[GGA-PBEsol] FeSO4 (Pnma): volume of the unit cell = 280.1 Å³, number of atoms in the cell = 24
[SCAN+rVV10] Hf3ZrBi2P2 (P3m1): cell volume = 166.8 Å³, number of formula units Z = 1
[PET-MAD-S 1.6 (machine-learned potential)] Pb₂STe (P4/mmm): cell volume V (4 atoms) = 124.4 Å³
[GFN1-xTB (tight binding)] WMo₃S₅Se₃ (Cm) (remark: doubtful: it relaxed to a cell whose proportions differ from the given one's by over 8%): conventional cell volume = 437.3 Å³, number of formula units Z = 2
[r2SCAN+D3(BJ)] W2Se3Te (C2/m): unit cell volume (24 atoms) = 525.1 Å³
[GGA-PBEsol] Cs5RbBr6 (P-3m1): volume of the conventional unit cell = 544.9 Å³, number of atoms in the cell = 12
[PET-OMat-S (machine-learned potential)] LuScB₂O₆ (R3̄): volume of the unit cell (hexagonal axes) = 323.8 Å³, number of formula units Z = 3
[MACE-MPA-0 (machine-learned potential)] PNSe (I2₁2₁2₁): unit cell volume (Z = 4) = 241.1 Å³
[r2SCAN+rVV10] 3R-MoSSe (R3m): unit-cell volume (hexagonal axes) = 173.5 Å³, number of formula units Z = 3
[r2SCAN+D3(BJ)] TeBr (P-1): unit cell volume (Z = 4) = 265.5 Å³
[rMS-RPBEl] NaICl2 (C2/c): unit-cell volume = 591.8 Å³, number of atoms in the cell = 16, volume per atom = 36.99 Å³
[r2SCAN+U] AgVP2O7 (P21/c): volume of the conventional unit cell = 527.1 Å³, number of formula units Z = 4, volume per atom = 11.98 Å³
[r²SCAN] La₃Nb₈O₂₄ (Pmm2): cell volume = 489.7 Å³, number of formula units Z = 1
[GGA-PBE] TaSiGe₂ (P3m1): volume of the unit cell (12 atoms) = 279.3 Å³, volume per atom = 23.28 Å³
[r²SCAN] Co₂Be₉Si (P4̄m2): cell volume (Z = 1) = 96.72 Å³, volume per atom = 8.060 Å³
[PET-OMat-S (machine-learned potential)] Cu₃PS₄ (I4̄2m): cell volume (Z = 2) = 279.7 Å³
[r²SCAN] alpha2-Au₃Zn: cell volume V (32 atoms) = 531.8 Å³, volume per atom = 16.62 Å³
[PBE+U] AgPdV₂F₁₁ (P1̄): conventional cell volume (15 atoms) = 211.5 Å³
[r²SCAN] Mg₇Ga (Fm3̄m): volume of the unit cell (32 atoms) = 689.9 Å³, volume per atom = 21.56 Å³
[r²SCAN] Sc₅ZrC₄ (C2/m): unit cell volume (Z = 2) = 314.4 Å³
[r²SCAN] Au (I4/mmm): volume of the unit cell (2 atoms) = 35.46 Å³
[HSE] BaAlBO₄ (Cm): volume of the unit cell = 189.0 Å³, number of atoms in the cell = 14, volume per atom = 13.50 Å³
[HSE] Ga₃AlPAs₃ (Pmm2): cell volume = 178.3 Å³, number of atoms in the cell = 8
[PET-MAD-S 1.6 (machine-learned potential)] HfTaGaC (P3̄m1): unit-cell volume (8 atoms) = 121.3 Å³, volume per atom = 15.17 Å³
[GGA-PBEsol] BaPb₃Se₄ (P4/mmm): unit cell volume (8 atoms) = 241.4 Å³
[HSE] TlF₃ (P6₃/m): cell volume (8 atoms) = 104.6 Å³
[GGA-PBEsol] Nb₂Ni₂Zn₃ (C2/m): conventional cell volume = 193.0 Å³, number of atoms in the cell = 14
[r²SCAN] Ca₂Pt(OH)₂S₂ (C2/m): unit cell volume (18 atoms) = 270.0 Å³
[vdW-DF2] ZrNiGe half-Heusler: unit cell volume = 219.1 Å³, number of atoms in the cell = 12, volume per atom = 18.26 Å³
[r²SCAN] MnCoIrSi (P4/nmm): unit cell volume = 97.52 Å³, number of atoms in the cell = 8
[GGA-PBEsol] LaBi₅Al₂O₁₂ (Cm): cell volume (40 atoms) = 589.4 Å³
[GGA-PBE] CdHgS₂ (P3m1): conventional cell volume = 107.6 Å³, number of atoms in the cell = 4